First-principles data

r2SCAN shifted to the HSE06 gap predicts that Cl1 P1 Zn2 [I-42d, No. 122] has an onset of direct absorption at 1 per μm of 3.12 eV, a computed onset above band gap of 0.17 eV, an onset of direct absorption at 10 per μm of 3.85 eV, a direct absorption at 589 nm of 0.00 per μm and an efficiency of an ideal solar cell 0.5 μm thick by direct absorption of 3.1 %. r2SCAN shifted to the HSE06 gap predicts that Ac1 Br1 F2 [Cmcm, No. 63] has an onset of direct absorption at 1 per μm of 6.33 eV, a computed onset above band gap of 0.23 eV, an onset of direct absorption at 10 per μm of 6.93 eV, a direct absorption at 589 nm of 0.00 per μm and an efficiency of an ideal solar cell 0.5 μm thick by direct absorption of 0.0 %. r2SCAN+rVV10 shifted to the HSE06 gap predicts that Cl6 Li2 Re1 [R-3, No. 148] has an onset of direct absorption at 1 per μm of 3.14 eV, a computed onset above band gap of 0.14 eV, an onset of direct absorption at 10 per μm of 3.32 eV, a direct absorption at 589 nm of 0.00 per μm and an efficiency of an ideal solar cell 0.5 μm thick by direct absorption of 2.5 %. r2SCAN shifted to the HSE06 gap predicts that Ba2 F5 Ga3 O16 Te6 [P4/mbm, No. 127] has an onset of direct absorption at 1 per μm of 4.79 eV, a computed onset above band gap of 0.03 eV, an onset of direct absorption at 10 per μm of 5.34 eV, a direct absorption at 589 nm of 0.00 per μm and an efficiency of an ideal solar cell 0.5 μm thick by direct absorption of 0.0 %. r2SCAN shifted to the HSE06 gap gives La2 Mo1 O12 Te3 [Pnma, No. 62] an onset of direct absorption at 1 per μm of 4.91 eV, a computed onset above band gap of 0.06 eV, an onset of direct absorption at 10 per μm of 5.01 eV, a direct absorption at 589 nm of 0.00 per μm and an efficiency of an ideal solar cell 0.5 μm thick by direct absorption of 0.0 %. r2SCAN shifted to the HSE06 gap predicts that F1 O1 Y1 [Pnma, No. 62] has an onset of direct absorption at 1 per μm of 7.25 eV, a computed onset above band gap of 0.04 eV, an onset of direct absorption at 10 per μm of 7.39 eV, a direct absorption at 589 nm of 0.00 per μm and an efficiency of an ideal solar cell 0.5 μm thick by direct absorption of 0.0 %. r2SCAN shifted to the HSE06 gap predicts that Ca3 O4 Zn1 [Pmn2<sub>1</sub>, No. 31] has an onset of direct absorption at 1 per μm of 4.25 eV, a computed onset above band gap of 0.28 eV, an onset of direct absorption at 10 per μm of 5.25 eV, a direct absorption at 589 nm of 0.00 per μm and an efficiency of an ideal solar cell 0.5 μm thick by direct absorption of 0.0 %. r2SCAN+rVV10 shifted to the HSE06 gap gives C<sub>16</sub>H<sub>20</sub>CoN<sub>14</sub> [P-1, No. 2] an onset of direct absorption at 1 per μm of 4.09 eV, a computed onset above band gap of 0.44 eV, an onset of direct absorption at 10 per μm of 4.18 eV, a direct absorption at 589 nm of 0.00 per μm and an efficiency of an ideal solar cell 0.5 μm thick by direct absorption of 0.0 %. r2SCAN+rVV10 shifted to the HSE06 gap predicts that Br1 Cl2 Cu2 Tl1 [P2<sub>1</sub>/m, No. 11] has an onset of direct absorption at 1 per μm of 3.68 eV, a computed onset above band gap of 0.44 eV, an onset of direct absorption at 10 per μm of 4.09 eV, a direct absorption at 589 nm of 0.00 per μm and an efficiency of an ideal solar cell 0.5 μm thick by direct absorption of 0.9 %. r2SCAN+rVV10 shifted to the HSE06 gap predicts that Al1 Br6 K1 Mg1 [P-31c, No. 163] has an onset of direct absorption at 1 per μm of 5.12 eV, a computed onset above band gap of 0.07 eV, an onset of direct absorption at 10 per μm of 5.44 eV, a direct absorption at 589 nm of 0.00 per μm and an efficiency of an ideal solar cell 0.5 μm thick by direct absorption of 0.0 %. r2SCAN+U shifted to the HSE06 gap predicts that Fe3 O13 P3 Zn1 [P2<sub>1</sub>/m, No. 11] has an onset of direct absorption at 1 per μm of 3.73 eV, a computed onset above band gap of 0.46 eV, an onset of direct absorption at 10 per μm of 4.04 eV, a direct absorption at 589 nm of 0.00 per μm and an efficiency of an ideal solar cell 0.5 μm thick by direct absorption of 0.6 %. r2SCAN shifted to the HSE06 gap predicts that Ga2O(PO4) [P-1] has an onset of direct absorption at 1 per μm of 5.38 eV, a computed onset above band gap of 0.17 eV, an onset of direct absorption at 10 per μm of 5.43 eV, a direct absorption at 589 nm of 0.00 per μm and an efficiency of an ideal solar cell 0.5 μm thick by direct absorption of 0.0 %.